Calculated properties

Calculations on monoclinic FeCo<sub>8</sub>Ir<sub>3</sub>B<sub>4</sub> [No. 6] with derived from the RPA on the volume (on r²SCAN's orbitals) yield a density by the RPA of 11.61 g/cm³.